According to hybrid DFT (HSE06), Y$_{3}$UZr$_{2}$N$_{6}$ (No. 12) has a sizes of the largest moments within atomic spheres (U) of 0.98 μB.
At the DFT (r2SCAN) level, BaCaSr$_{2}$Zn$_{2}$Bi$_{4}$ (No. 8) (+3% biaxial strain in the (001) plane) shows a longest distance from Ca to its first shell of neighbours of 3.447 Å and a strain normal to the (001) plane of -3.244 %.